AsSTe₂Y₄ in P2/m, monoclinic was studied in r²SCAN+rVV10, where its modulus of rigidity equals 47.5 GPa, its modulus of elasticity in tension equals 118 GPa, its Poisson's ratio ν equals 0.25, its mass per unit volume equals 5.79 g/cm3, its bulk modulus −V(∂P/∂V) equals 77.5 GPa and its elastic anisotropy (universal index) equals 1.1.
Fe₃Si₂Sr in P6₃/mmc, hexagonal was studied in r2SCAN, where its modulus of rigidity equals 60.0 GPa, its modulus of elasticity in tension equals 148 GPa, its Poisson's ratio ν equals 0.23, its mass per unit volume equals 5.12 g/cm3, its bulk modulus −V(∂P/∂V) equals 89.3 GPa and its elastic anisotropy (universal index) equals 0.23.
CdSnSbP in Cc was studied in r²SCAN+rVV10, where its modulus of rigidity equals 24.9 GPa, its modulus of elasticity in tension equals 64.8 GPa, its Poisson's ratio ν equals 0.30, its mass per unit volume equals 5.42 g/cm3, its bulk modulus −V(∂P/∂V) equals 54.6 GPa and its elastic anisotropy (universal index) equals 0.71.
La8Ir5Cu in I-4 was studied in r2SCAN, where its modulus of rigidity equals 16.8 GPa, its modulus of elasticity in tension equals 46.5 GPa, its Poisson's ratio ν equals 0.38, its mass per unit volume equals 9.64 g/cm3, its bulk modulus −V(∂P/∂V) equals 65.4 GPa and its elastic anisotropy (universal index) equals 1.3.
spinel CuS₄Zr₂ was studied in r2SCAN, where its modulus of rigidity equals 34 GPa and its modulus of elasticity in tension equals 91 GPa.
Within r2SCAN, Hf₃Si in I-4, tetragonal is found to have a modulus of rigidity of 72 GPa and a modulus of elasticity in tension of 182 GPa.
La₅Sc₄ in I4/mmm, tetragonal was studied in r2SCAN, where its modulus of rigidity equals 18.9 GPa, its modulus of elasticity in tension equals 47.3 GPa, its Poisson's ratio ν equals 0.25, its mass per unit volume equals 5.05 g/cm3, its bulk modulus −V(∂P/∂V) equals 31.8 GPa and its elastic anisotropy (universal index) equals 1.2.
In the lab, GaHO2 (Pnma) shows a density of 5.2 g/cm³ (orthorhombic). α-GaHO₂ in Pnma, orthorhombic was studied in r2SCAN, where its modulus of rigidity equals 82.7 GPa, its modulus of elasticity in tension equals 207 GPa, its Poisson's ratio ν equals 0.25, its mass per unit volume equals 5.20 g/cm3, its bulk modulus −V(∂P/∂V) equals 137 GPa and its elastic anisotropy (universal index) equals 0.23.
Within r2SCAN, Ca3GeS4 in Pmm2 is found to have a modulus of rigidity of 37.4 GPa, a modulus of elasticity in tension of 92.4 GPa, a Poisson's ratio ν of 0.23, a mass per unit volume of 2.94 g/cm3, a bulk modulus −V(∂P/∂V) of 58.0 GPa and an elastic anisotropy (universal index) of 0.48.
Within r²SCAN+rVV10, Ag₂BaGeS₃Te in P1, triclinic is found to have a modulus of rigidity of 15.2 GPa, a modulus of elasticity in tension of 39.9 GPa, a Poisson's ratio ν of 0.31, a mass per unit volume of 5.31 g/cm3, a bulk modulus −V(∂P/∂V) of 31.6 GPa and an elastic anisotropy (universal index) of 1.1.
Within r2SCAN, beta′-AgZn is found to have a modulus of rigidity of 27 GPa and a modulus of elasticity in tension of 74 GPa.
Within r2SCAN, O₆Tl₂U in P321, trigonal is found to have a modulus of rigidity of 13 GPa and a modulus of elasticity in tension of 37 GPa.
Within r²SCAN+rVV10, Ag₂CuSSe₃Sn in Cm, monoclinic is found to have a modulus of rigidity of 14.1 GPa, a modulus of elasticity in tension of 39.3 GPa, a Poisson's ratio ν of 0.39, a mass per unit volume of 5.75 g/cm3, a bulk modulus −V(∂P/∂V) of 60.8 GPa and an elastic anisotropy (universal index) of 1.3.
CuNiPdZn in F-43m, cubic was studied in r2SCAN, where its modulus of rigidity equals 54.4 GPa, its modulus of elasticity in tension equals 148 GPa, its Poisson's ratio ν equals 0.36, its mass per unit volume equals 9.82 g/cm3, its bulk modulus −V(∂P/∂V) equals 175 GPa and its elastic anisotropy (universal index) equals 3.3.
When AgKN2O6 (monoclinic) is measured, the density is 3.219 g/cm³. AgKN₂O₆ in P2₁/c, monoclinic was studied in r2SCAN, where its modulus of rigidity equals 10.7 GPa, its modulus of elasticity in tension equals 28.2 GPa, its Poisson's ratio ν equals 0.32, its mass per unit volume equals 3.28 g/cm3, its bulk modulus −V(∂P/∂V) equals 24.9 GPa and its elastic anisotropy (universal index) equals 0.48.
CaPdSi in P2₁/c, monoclinic was studied in r2SCAN, where its modulus of rigidity equals 35 GPa and its modulus of elasticity in tension equals 90 GPa.
AgKNa₂O₂ in Pnnm, orthorhombic was studied in r2SCAN, where its modulus of rigidity equals 20 GPa and its modulus of elasticity in tension equals 50 GPa.
Sc12In3Sn in P4/mmm was studied in r2SCAN, where its modulus of rigidity equals 41.3 GPa, its modulus of elasticity in tension equals 103 GPa, its Poisson's ratio ν equals 0.24, its mass per unit volume equals 4.50 g/cm3, its bulk modulus −V(∂P/∂V) equals 66.6 GPa and its elastic anisotropy (universal index) equals 0.41.
Al₃Ti₂ in Fdd2, orthorhombic was studied in r2SCAN, where its modulus of rigidity equals 80.8 GPa, its modulus of elasticity in tension equals 197 GPa, its Poisson's ratio ν equals 0.22, its mass per unit volume equals 3.67 g/cm3, its bulk modulus −V(∂P/∂V) equals 118 GPa and its elastic anisotropy (universal index) equals 0.22.
Sc₃SnTe₂ in Immm, orthorhombic was studied in r²SCAN+rVV10, where its modulus of rigidity equals 41 GPa and its modulus of elasticity in tension equals 102 GPa.
Within r2SCAN, Na(C2H5O2N)(NO3) in Cc is found to have a modulus of rigidity of 8.4 GPa, a modulus of elasticity in tension of 22.4 GPa, a Poisson's ratio ν of 0.34, a mass per unit volume of 1.80 g/cm3, a bulk modulus −V(∂P/∂V) of 22.1 GPa and an elastic anisotropy (universal index) of 1.1.
Within r²SCAN+U, Ba₂LaO₆W in P2₁/c, monoclinic is found to have a modulus of rigidity of 43.6 GPa, a modulus of elasticity in tension of 118 GPa, a Poisson's ratio ν of 0.35, a mass per unit volume of 7.17 g/cm3, a bulk modulus −V(∂P/∂V) of 128 GPa and an elastic anisotropy (universal index) of 0.70.
Al₄BaRh in Pmma, orthorhombic was studied in r2SCAN, where its modulus of rigidity equals 39.6 GPa, its modulus of elasticity in tension equals 96.8 GPa, its Poisson's ratio ν equals 0.22, its mass per unit volume equals 4.46 g/cm3, its bulk modulus −V(∂P/∂V) equals 55.7 GPa and its elastic anisotropy (universal index) equals 0.61.
Ba₁₂Mo₂O₃₆Zr₉ in R-3m, rhombohedral was studied in r2SCAN, where its modulus of rigidity equals 73 GPa and its modulus of elasticity in tension equals 187 GPa.
Within r2SCAN, MoO₄Pt₂ in R-3m, rhombohedral is found to have a modulus of rigidity of 44 GPa and a modulus of elasticity in tension of 116 GPa.
Na6Zn(SO4)4·2H2O in P-1 was studied in r2SCAN, where its modulus of rigidity equals 22.8 GPa, its modulus of elasticity in tension equals 58.2 GPa, its Poisson's ratio ν equals 0.28, its mass per unit volume equals 2.79 g/cm3, its bulk modulus −V(∂P/∂V) equals 42.4 GPa and its elastic anisotropy (universal index) equals 0.56.
Within r2SCAN, CaGa2N2 in P-6m2 is found to have a modulus of rigidity of 96 GPa and a modulus of elasticity in tension of 232 GPa.
AsSc₄SeTe₂ in P2/m, monoclinic was studied in r2SCAN, where its modulus of rigidity equals 47.2 GPa, its modulus of elasticity in tension equals 118 GPa, its Poisson's ratio ν equals 0.24, its mass per unit volume equals 5.34 g/cm3, its bulk modulus −V(∂P/∂V) equals 76.5 GPa and its elastic anisotropy (universal index) equals 0.67.
Hf₂Se₄Ti in C2/m, monoclinic was studied in r2SCAN, where its modulus of rigidity equals 45.9 GPa, its modulus of elasticity in tension equals 113 GPa, its Poisson's ratio ν equals 0.23, its mass per unit volume equals 7.93 g/cm3, its bulk modulus −V(∂P/∂V) equals 71.0 GPa and its elastic anisotropy (universal index) equals 0.61.
Within r²SCAN+rVV10, C₁₂H₁₀CoN₄O₆V₂ in P-1, triclinic is found to have a modulus of rigidity of 13.2 GPa, a modulus of elasticity in tension of 33.9 GPa, a Poisson's ratio ν of 0.28, a mass per unit volume of 2.17 g/cm3, a bulk modulus −V(∂P/∂V) of 19.5 GPa and an elastic anisotropy (universal index) of 5.7.
Ni5S4 in I-42m was studied in r2SCAN, where its modulus of rigidity equals 44.5 GPa, its modulus of elasticity in tension equals 119 GPa, its Poisson's ratio ν equals 0.33, its mass per unit volume equals 5.39 g/cm3, its bulk modulus −V(∂P/∂V) equals 116 GPa and its elastic anisotropy (universal index) equals 0.08.
Within r2SCAN, Tl2SrCr2O8 in R-3m is found to have a modulus of rigidity of 7.7 GPa, a modulus of elasticity in tension of 21.8 GPa, a Poisson's ratio ν of 0.41, a mass per unit volume of 5.89 g/cm3, a bulk modulus −V(∂P/∂V) of 39.9 GPa and an elastic anisotropy (universal index) of 4.9.